Q: What does r2SCAN meta-GGA give for YRhPt2 [P4/mmm]?
A: The cell volume (4 atoms) is 67.28 Å³ and the volume per atom is 16.82 Å³.

Task: estimate the PET-OMat-S (machine-learned potential) result for MnCoAl2 [P4/mmm].
Answer: cell volume (4 atoms) 49.34 Å³

Q: What does r2SCAN meta-GGA give for ThCuSnH [P3m1]?
A: The cell volume is 72.24 Å³ and the number of atoms in the cell is 4.

Q: What does r2SCAN+rVV10 give for CsHgSbSe3 [Cmc21]?
A: The cell volume is 760.3 Å³, the number of formula units Z is 4 and the volume per atom is 31.68 Å³.

Q: What does DFT (PBEsol) give for Ca2VIr3 [P63/mmc]?
A: The cell volume is 206.0 Å³ and the number of atoms in the cell is 12.

Q: What does r2SCAN meta-GGA give for Be3MgS2Te2 [R3m]?
A: The cell volume (hexagonal axes) is 494.4 Å³, the number of formula units Z is 3 and the volume per atom is 20.60 Å³.

Q: What does r2SCAN+rVV10 give for SrAg2SnSeS3 [P1]?
A: The cell volume is 193.5 Å³, the number of formula units Z is 1 and the volume per atom is 24.19 Å³.

Q: What does r2SCAN-L give for Ta2AlSn3 [Fmm2]?
A: The cell volume is 535.7 Å³ and the number of formula units Z is 4.

Task: estimate the DFT (PBE) result for Sr2HfZrO6 [Amm2].
Answer: cell volume 288.0 Å³, number of formula units Z 2 and volume per atom 14.40 Å³

Q: What does r2SCAN+U+rVV10 give for NaTl2MnBr5 [Cmc21]?
A: The cell volume is 1098 Å³ and the number of formula units Z is 4.

Q: What does AM05 give for YTaO4 [Cmmm]?
A: The cell volume is 158.0 Å³, the number of atoms in the cell is 12 and the volume per atom is 13.17 Å³.

Task: estimate the BEEF-vdW result for CsC [Immm].
Answer: cell volume (Z = 4) 297.5 Å³ and volume per atom 37.19 Å³

Q: What does r2SCAN meta-GGA give for Ba3Sr5Ti8O24 [P4/mmm]?
A: The cell volume is 489.2 Å³ and the number of atoms in the cell is 40.

Q: What does PET-OMAD-S (machine-learned potential) give for Cu4SbAs [P4mm]?
A: The cell volume is 88.81 Å³, the number of atoms in the cell is 6 and the volume per atom is 14.80 Å³.

Q: What does PET-OMAD-S (machine-learned potential) give for ScInGaAlN4 [Pm]?
A: The cell volume (8 atoms) is 101.7 Å³.

Task: estimate the PET-OMAD-S (machine-learned potential) result for Rb2S3 [Cmc21].
Answer: cell volume 584.3 Å³ and number of atoms in the cell 20

Task: estimate the PET-OMat-S (machine-learned potential) result for Sc2Rh4ZnPb [R-3m].
Answer: cell volume (hexagonal axes) 392.4 Å³ and number of formula units Z 3

Task: estimate the r2SCAN meta-GGA result for Li2Cu5Be6 [R-3m].
Answer: cell volume (hexagonal axes, Z = 3) 393.5 Å³

Task: estimate the r2SCAN meta-GGA result for inverse Heusler Mn2CoSi.
Answer: cell volume (16 atoms) 179.2 Å³ and volume per atom 11.20 Å³

Q: What does DFT (PBEsol) give for TaC [F-43m]?
A: The cell volume (8 atoms) is 110.1 Å³ and the volume per atom is 13.76 Å³.

Task: estimate the r2SCAN meta-GGA result for MnNiZn6 [P4/mmm].
Answer: cell volume (Z = 1) 105.7 Å³

Q: What does PET-OMat-S (machine-learned potential) give for NiPt2Au9 [C2/m]?
A: The cell volume is 406.6 Å³ and the number of formula units Z is 2.

Task: estimate the r2SCAN+rVV10 result for RbReCl6 [R-3].
Answer: cell volume (hexagonal axes) 613.7 Å³ and number of atoms in the cell 24

Q: What does DFT (PBEsol) give for MgZn3Te4 [P-43m]?
A: The cell volume (8 atoms) is 233.9 Å³ and the volume per atom is 29.23 Å³.

Q: What does r2SCAN meta-GGA give for Ca4Pd3Cu [Pmm2]?
A: The cell volume (Z = 1) is 186.9 Å³.

Task: estimate the DFT (PBEsol) result for PbSn4Se5 [I4/mmm].
Answer: cell volume (20 atoms) 534.1 Å³ and volume per atom 26.70 Å³

Task: estimate the WC result for Rb2Au2SeS3 [Amm2].
Answer: cell volume 418.3 Å³, number of formula units Z 2 and volume per atom 26.14 Å³

Task: estimate the HSE06 hybrid DFT result for Cs2Bi2Al2O7 [P-3m1].
Answer: cell volume 264.9 Å³ and number of atoms in the cell 13

Task: estimate the r2SCAN+rVV10 result for Hg2GeTe4 [I-42m].
Answer: cell volume 476.1 Å³ and number of formula units Z 2

Q: What does DFT (PBEsol) give for zinc blende GaSb [F-43m]?
A: The cell volume is 228.3 Å³ and the number of atoms in the cell is 8.

Task: estimate the r2SCAN meta-GGA result for NbIrSi [Pnma].
Answer: cell volume (Z = 4) 177.6 Å³

Task: estimate the r2SCAN meta-GGA result for PdRh2TiTe6 [P-31c].
Answer: cell volume 489.6 Å³ and number of atoms in the cell 20